crystal & space group & functional & remark & net magnetic moment [μB/formula unit] \\
\hline
Mn2RuTlTe & P4/nmm & r2SCAN & - & 0.00 \\
Li2GeWN4 & Pmn2_1 & r2SCAN & - & 0.00 \\
Sr2Au3Sn5 & Cmc2_1 & r²SCAN+rVV10 & - & 0.00 \\
PrGaSe2 & Pm & r2SCAN & another spin order may be lower & 2.03 \\
TbPt7Ge2 & I4/mmm & r2SCAN & 4f moments left out & 0.00 \\
VTcCl4F2 & C2/m & r²SCAN+U & - & 0.00 \\
La2MoO6 & I41/acd & r²SCAN+rVV10 & - & 0.00 \\
Li2FeCoAs2 & P-4m2 & r2SCAN & - & 0.00 \\